Computed values

With PBEsol, we obtain for ordered Sn₀.₅Ge₀.₅S₁.₅Se₀.₅ (P1) a unit cell volume of 158.6 Å³, a number of atoms in the cell of 6 and a volume per atom of 26.43 Å³. Calculations on K3Zn2F7 (I4/mmm) with r2SCAN yield a unit cell volume of 345.8 Å³ and a number of atoms in the cell of 24. Calculations on WSTe (P-3m1) with PET-MAD-S 1.6+D3(BJ) (machine-learned potential) yield a unit cell volume (6 atoms) of 129.0 Å³. With WC, we obtain for Cd₂Mg₃ZnS₂Se₄ (P1) a unit cell volume (12 atoms) of 300.4 Å³. With r2SCAN, we obtain for H₂B₂P₂O₇ (C2) a unit cell volume (Z = 2) of 279.2 Å³ and a volume per atom of 10.74 Å³. Calculations on Rb2CoO3 (Cmcm) with r2SCAN+rVV10 yield a unit cell volume (Z = 4) of 465.8 Å³. Calculations on NaCrSe₂ (R3̄m) with SevenNet-0 (machine-learned potential) yield a unit cell volume (hexagonal axes) of 253.1 Å³ and a number of atoms in the cell of 12. With r2SCAN, we obtain for GeZnSi₂O₆ (P3m1) a unit cell volume (Z = 1) of 102.1 Å³. Calculations on Ta₄IrSi₃ (I4/mcm) with PBEsol yield a unit cell volume (32 atoms) of 484.5 Å³ and a volume per atom of 15.14 Å³. Calculations on NbRh3 (Pm-3m) with SevenNet-l3i5 (machine-learned potential) yield a unit cell volume of 59.70 Å³, a number of atoms in the cell of 4 and a volume per atom of 14.92 Å³. With r2SCAN, we obtain for CaN₈ (P4/mmm) a unit cell volume (Z = 1) of 203.8 Å³. With AM05, we obtain for Cd2SiTe4 (I-42m) a unit cell volume (Z = 2) of 477.4 Å³. Calculations on zinc-blende iron mononitride with LDA yield a unit cell volume (8 atoms) of 70.98 Å³. Calculations on Tl₄InF₅ (I4) with r2SCAN yield a unit cell volume of 410.4 Å³ and a number of atoms in the cell of 20. With LDA, we obtain for defect chalcopyrite CdGa2Te4 (I-4) a unit cell volume of 421.8 Å³, a number of formula units Z of 2 and a volume per atom of 30.13 Å³. Calculations on Ti2Ru6B (Fm-3m) with SCAN+rVV10 yield a unit cell volume (36 atoms) of 476.6 Å³. Calculations on MgHg₂STe₂ (P1) with HISS yield a unit cell volume (Z = 1) of 184.3 Å³. Calculations on Ti2N2Te (P-3m1) with PBEsol yield a unit cell volume (Z = 1) of 69.68 Å³. With r2SCAN, we obtain for Zn2CdInGa2 (P4mm) a unit cell volume (6 atoms) of 114.6 Å³. Calculations on La₈CuAu₂ (C2/m) with r2SCAN yield a unit cell volume (22 atoms) of 672.3 Å³ and a volume per atom of 30.56 Å³. Calculations on Ca4RuIrRh2N4 (Fmmm) with r2SCAN yield a unit cell volume of 759.3 Å³ and a number of formula units Z of 4. Calculations on AgGa₂PSe₂ (I4̄m2) with PBEsol yield a unit cell volume of 274.0 Å³ and a number of formula units Z of 2. Calculations on Hg₂ZnSTe₂ (I4̄m2) with LDA yield a unit cell volume (12 atoms) of 337.1 Å³ and a volume per atom of 28.09 Å³. Calculations on Cs₃RbNp₂Te₆ (C2/m) with r2SCAN+rVV10 yield a unit cell volume of 1028 Å³ and a number of formula units Z of 2. With PBE, we obtain for NaMg₄As₃ (R3̄m) a unit cell volume (hexagonal axes) of 568.8 Å³ and a number of atoms in the cell of 24. Calculations on AlB2-type manganese diboride with PBEsol (remark: not the ground state) yield a unit cell volume (3 atoms) of 22.01 Å³ and a volume per atom of 7.337 Å³. With r2SCAN, we obtain for ScPt2Au (I-4m2) a unit cell volume of 132.0 Å³ and a number of formula units Z of 2. Calculations on silicon diiodide (SiI₂) (R3̄) with r2SCAN yield a unit cell volume (hexagonal axes, 54 atoms) of 2478 Å³. With r2SCAN+U, we obtain for bismuth iron oxide (BiFeO₃) (P4mm) a unit cell volume of 66.30 Å³ and a number of atoms in the cell of 5. Calculations on ordered Hg₀.₅Zn₀.₅Te (P4̄m2) with Stillinger-Weber (force field) yield a unit cell volume of 123.7 Å³ and a number of atoms in the cell of 4. Calculations on matlockite-type strontium fluoride chloride (P4/nmm) with BEEF-vdW yield a unit cell volume of 126.1 Å³ and a number of atoms in the cell of 6. Calculations on NaCl-type tin monotelluride with PBE+SOC yield a unit cell volume (8 atoms) of 267.0 Å³.